Computed values

With r2SCAN+U, we obtain for FrEuW2O8 (space group C2/c) a sizes of spin moments (with spin-orbit coupling, Eu) of 5.95 μB and a net spin moment (with spin-orbit coupling) of 5.97 μB per formula unit.

With r2SCAN+rVV10, we obtain for Fr2MnS2 (space group No. 72) a sizes of spin moments (with spin-orbit coupling, Mn) of 4.09 μB.

Calculations on Li3NpSb2Se6 (space group No. 12) with r2SCAN yield a sizes of spin moments (with spin-orbit coupling, Np) of 3.58 μB.

With r2SCAN, we obtain for HfCrAl (space group No. 38) a sizes of spin moments (with spin-orbit coupling, Hf) of 0.24 μB and a net spin moment (with spin-orbit coupling) of 1.16 μB per formula unit.

Calculations on Ba2CuTeS5 (space group No. 36) with r2SCAN+rVV10 yield a sizes of spin moments (with spin-orbit coupling, Cu) of 0.24 μB.

With r2SCAN+rVV10, we obtain for Ba3FeUSe6 (space group No. 167) a sizes of spin moments (with spin-orbit coupling, Fe) of 3.51 μB and a sizes of spin moments (with spin-orbit coupling, U) of 1.90 μB.

Calculations on Ra3Tc2O9 (space group No. 166) with r2SCAN yield a sizes of spin moments (with spin-orbit coupling, Tc) of 0.48 μB and a net spin moment (with spin-orbit coupling) of 1.98 μB per formula unit.

Calculations on Bi2Cu(SeO3)4 (space group No. 14) with r2SCAN+U yield a sizes of spin moments (with spin-orbit coupling, Cu) of 0.70 μB and a net spin moment (with spin-orbit coupling) of 1.00 μB per formula unit.

With r2SCAN, we obtain for Zr3FeIr2Ga2Al (space group No. 8) a sizes of spin moments (with spin-orbit coupling, Fe) of 2.23 μB and a net spin moment (with spin-orbit coupling) of 1.96 μB per formula unit.

With r2SCAN+rVV10, we obtain for Eu(TeO3)I (space group No. 14) a sizes of spin moments (with spin-orbit coupling, Eu) of 6.06 μB and a net spin moment (with spin-orbit coupling) of 6.02 μB per formula unit.

With r2SCAN+U+rVV10, we obtain for Cs2PbNiCl6 (space group No. 225) a sizes of spin moments (with spin-orbit coupling, Ni) of 1.66 μB.

With r2SCAN+rVV10, we obtain for BaOsCl6 (space group No. 166) a sizes of spin moments (with spin-orbit coupling, Os) of 1.02 μB.

With r2SCAN+U, we obtain for Cs3Pu4Br12 (space group Im-3) a sizes of spin moments (with spin-orbit coupling, Pu) of 5.25 μB and a net spin moment (with spin-orbit coupling) of 22.46 μB per formula unit.

With r2SCAN+rVV10, we obtain for Tl2SrPuSe4 (space group P2/m) a sizes of spin moments (with spin-orbit coupling, Pu) of 4.09 μB.

With r2SCAN, we obtain for AcMnOsGe2 (space group No. 119) a sizes of spin moments (with spin-orbit coupling, Mn) of 3.35 μB, a sizes of spin moments (with spin-orbit coupling, Os) of 0.16 μB and a net spin moment (with spin-orbit coupling) of 2.84 μB per formula unit.

With r2SCAN+rVV10, we obtain for RbNaOsCl6 (space group No. 5) a sizes of spin moments (with spin-orbit coupling, Os) of 1.11 μB.

With r2SCAN, we obtain for Sc2Fe3Ir (space group No. 166) a sizes of spin moments (with spin-orbit coupling, Sc) of 0.51 μB, a sizes of spin moments (with spin-orbit coupling, Fe) of 2.77 μB, a sizes of spin moments (with spin-orbit coupling, Ir) of 0.51 μB and a net spin moment (with spin-orbit coupling) of 6.75 μB per formula unit.

With r2SCAN, we obtain for Cs2Rb2IrO4 (space group No. 12) a sizes of spin moments (with spin-orbit coupling, Ir) of 1.12 μB and a sizes of spin moments (with spin-orbit coupling, O) of 0.26 μB.

With r2SCAN+rVV10, we obtain for Cs2AgYbCl6 (space group Fm-3m) a sizes of spin moments (with spin-orbit coupling, Yb) of 0.71 μB.

With r2SCAN+U, we obtain for K2FeTeO6 (space group No. 166) a sizes of spin moments (with spin-orbit coupling, Fe) of 3.74 μB and a sizes of spin moments (with spin-orbit coupling, O) of 0.12 μB.

With r2SCAN, we obtain for Ti2Mn2RhIrGa2 (space group P-4m2) a sizes of spin moments (with spin-orbit coupling, Mn) of 3.66 μB.

With r2SCAN+U, we obtain for CoPtO4 (space group No. 43) a sizes of spin moments (with spin-orbit coupling, Pt) of 0.24 μB, a sizes of spin moments (with spin-orbit coupling, O) of 0.12 μB and a net spin moment (with spin-orbit coupling) of 0.91 μB per formula unit.

Calculations on Ta2VPt3 (space group No. 51) with r2SCAN yield a sizes of spin moments (with spin-orbit coupling, V) of 1.66 μB.

Calculations on LiAmW2O8 (space group No. 13) with r2SCAN yield a sizes of spin moments (with spin-orbit coupling, Am) of 5.16 μB and a net spin moment (with spin-orbit coupling) of 5.85 μB per formula unit.

Calculations on GdAgSn (space group No. 186) with r2SCAN yield a sizes of spin moments (with spin-orbit coupling, Gd) of 7.12 μB.

With r2SCAN+U, we obtain for Zn2NiPaO6 (space group C2/c) a sizes of spin moments (with spin-orbit coupling, Ni) of 1.15 μB and a net spin moment (with spin-orbit coupling) of 1.02 μB per formula unit.

Calculations on CeY2NpO8 (space group No. 47) with r2SCAN+U yield a sizes of spin moments (with spin-orbit coupling, Np) of 1.06 μB and a net spin moment (with spin-orbit coupling) of 0.97 μB per formula unit.

Calculations on RbPu2Cl5 (space group I4/mcm) with r2SCAN+U yield a sizes of spin moments (with spin-orbit coupling, Pu) of 5.29 μB and a net spin moment (with spin-orbit coupling) of 11.74 μB per formula unit.

With r2SCAN+rVV10, we obtain for SrCeCuTe3 (space group No. 63) a sizes of spin moments (with spin-orbit coupling, Ce) of 1.04 μB.

With r2SCAN, we obtain for TaFeNi14 (space group No. 123) a sizes of spin moments (with spin-orbit coupling, Fe) of 3.28 μB and a net spin moment (with spin-orbit coupling) of 10.65 μB per formula unit.

Calculations on K4BiPu3S8 (space group No. 166) with r2SCAN+rVV10 yield a sizes of spin moments (with spin-orbit coupling, Pu) of 4.57 μB and a net spin moment (with spin-orbit coupling) of 14.55 μB per formula unit.

Calculations on Fe3SnGe2 (space group No. 191) with r2SCAN yield a sizes of spin moments (with spin-orbit coupling, Fe) of 2.42 μB.